Computed values

BaN4SrTi2 (No. 99), at a temperature of 300 K | DFT (r2SCAN) | cubic forces at classical thermal displacements percent of harmonic: 14 | four phonon percent of heat carrying phonons scattering: 7 | tunnelling percent of conductivity: 3
NaO2Tb (No. 141), at a temperature of 600 K | DFT (r2SCAN) | cubic forces at classical thermal displacements percent of harmonic: 23 | four phonon percent of heat carrying phonons scattering: 28 | tunnelling percent of conductivity: 15
CuGd3GeS7 (No. 173), at a temperature of 300 K | DFT (r2SCAN) | cubic forces at classical thermal displacements percent of harmonic: 17 | four phonon percent of heat carrying phonons scattering: 8 | tunnelling percent of conductivity: 8
Ni2ScTaO6 (R3), at 300 K | r²SCAN+U | cubic forces at classical thermal displacements percent of harmonic: 16 | four phonon percent of heat carrying phonons scattering: 3 | tunnelling percent of conductivity: 3
AgFeO4 (No. 2), at a temperature of 300 K | r²SCAN+U | cubic forces at classical thermal displacements percent of harmonic: 18 | four phonon percent of heat carrying phonons scattering: 22 | tunnelling percent of conductivity: 8
Ag2GeIn2O6 (No. 12), at a temperature of 300 K | DFT (r2SCAN) | cubic forces at classical thermal displacements percent of harmonic: 16 | four phonon percent of heat carrying phonons scattering: 16 | tunnelling percent of conductivity: 3
Al2GaInO6 (No. 15), at a temperature of 600 K | DFT (r2SCAN) | cubic forces at classical thermal displacements percent of harmonic: 20 | four phonon percent of heat carrying phonons scattering: 12 | tunnelling percent of conductivity: 23
Ca2S4Zr (No. 55), at a temperature of 300 K | DFT (r2SCAN) | cubic forces at classical thermal displacements percent of harmonic: 19 | four phonon percent of heat carrying phonons scattering: 16 | tunnelling percent of conductivity: 14
Ge3O8Zn2 (No. 12), at a temperature of 300 K | DFT (r2SCAN) | cubic forces at classical thermal displacements percent of harmonic: 13 | four phonon percent of heat carrying phonons scattering: 7 | tunnelling percent of conductivity: 4
CrGeTe3 (chromium germanium telluride) (No. 148), at a temperature of 600 K | r²SCAN+rVV10 | cubic forces at classical thermal displacements percent of harmonic: 24 | four phonon percent of heat carrying phonons scattering: 11 | tunnelling percent of conductivity: 2
Ba2Cu2ThSe5 (C2/m), at 300 K | r²SCAN+rVV10 | cubic forces at classical thermal displacements percent of harmonic: 22 | four phonon percent of heat carrying phonons scattering: 9 | tunnelling percent of conductivity: 6
SnNb2O6 (tin niobate) (No. 160), at a temperature of 300 K | DFT (r2SCAN) | cubic forces at classical thermal displacements percent of harmonic: 15 | four phonon percent of heat carrying phonons scattering: 15 | tunnelling percent of conductivity: 58
Ca2V2O7 (calcium pyrovanadate) (No. 12), at a temperature of 300 K | DFT (r2SCAN) | cubic forces at classical thermal displacements percent of harmonic: 15 | four phonon percent of heat carrying phonons scattering: 22 | tunnelling percent of conductivity: 12
pyrite-type CdSe2 (No. 205), at a temperature of 300 K | r²SCAN+rVV10 | cubic forces at classical thermal displacements percent of harmonic: 22 | four phonon percent of heat carrying phonons scattering: 11 | tunnelling percent of conductivity: 13
ZnSeO3 (zinc selenite) (No. 61), at a temperature of 600 K | DFT (r2SCAN) | cubic forces at classical thermal displacements percent of harmonic: 22 | four phonon percent of heat carrying phonons scattering: 21 | tunnelling percent of conductivity: 38
Bi2SnTe4 (R-3m), at 300 K | r²SCAN+rVV10 | cubic forces at classical thermal displacements percent of harmonic: 22 | four phonon percent of heat carrying phonons scattering: 10 | tunnelling percent of conductivity: 13
Ti6Ge5 (Ibam), at 300 K | DFT (r2SCAN) | cubic forces at classical thermal displacements percent of harmonic: 13 | four phonon percent of heat carrying phonons scattering: 7 | tunnelling percent of conductivity: 6
InSb-IV (Cmcm), at 300 K | r²SCAN+rVV10 | cubic forces at classical thermal displacements percent of harmonic: 30 | four phonon percent of heat carrying phonons scattering: 21 | tunnelling percent of conductivity: 10
BiP3O9 (bismuth metaphosphate) (No. 14), at a temperature of 300 K | DFT (r2SCAN) | cubic forces at classical thermal displacements percent of harmonic: 13
CuO8V3 (No. 2), at a temperature of 300 K | DFT (r2SCAN) | cubic forces at classical thermal displacements percent of harmonic: 15 | four phonon percent of heat carrying phonons scattering: 7 | tunnelling percent of conductivity: 6
AlCa3N3 (No. 64), at a temperature of 600 K | DFT (r2SCAN) | cubic forces at classical thermal displacements percent of harmonic: 21 | four phonon percent of heat carrying phonons scattering: 14 | tunnelling percent of conductivity: 36
AsGeInS (No. 156), at a temperature of 600 K | r²SCAN+rVV10 | cubic forces at classical thermal displacements percent of harmonic: 24 | four phonon percent of heat carrying phonons scattering: 19 | tunnelling percent of conductivity: 1
chalcopyrite MgSiAs2 (I-42d), at 300 K | DFT (r2SCAN) | cubic forces at classical thermal displacements percent of harmonic: 17 | four phonon percent of heat carrying phonons scattering: 10 | tunnelling percent of conductivity: 1
CoNbSn (No. 216), at a temperature of 300 K | DFT (r2SCAN) | cubic forces at classical thermal displacements percent of harmonic: 12 | four phonon percent of heat carrying phonons scattering: 3 | tunnelling percent of conductivity: 1